Simulation summary

We ran r2SCAN+rVV10 with HSE06 band edges on orthorhombic ScGe(111)/cubic HoNiSb(110) (remark: this method failed a lab check: a barrier's change between two metals on one substrate; 4f levels left out) and found that its Schottky barrier height for electrons is 0.184 eV and its Schottky barrier height for holes is 0.230 eV.